DFT results

- KGaH2 [Cmcm, No. 63]: PBEsol, harmonic maximum phonon frequency (PBEsol) 1615 cm-1, GGA-PBEsol frequency of the leading phonon instability (negative, 0 if absent) 0 cm-1, PBEsol frequency of the lowest zone-center optical mode (imaginary shown as negative) 84 cm-1, vibrational heat capacity at 298 K from PBEsol harmonic phonon calculations 66.0 J/(mol K), average K vibrational frequency (PBEsol) 103 cm-1, single-axis r.m.s. vibration amplitude of potassium at 298 K calculated with the PBEsol functional 0.160 angstrom
- CrB-type scandium monosilicide (ScSi): DFT-PBEsol lowest zone-center optical phonon frequency (negative if imaginary) 187.5 cm-1, linear CTE α_avg (300 K) 8.784 ×10⁻⁶ K⁻¹, mode-averaged Grüneisen parameter at room temperature 1.368, constant-pressure heat capacity (Cp) at room temperature 44.88 J/(mol K), entropy at 298.15 K 46.16 J/(mol K); vs expt.: linear thermal expansion coefficient 9.4 10⁻⁶/K (293 to 853 K)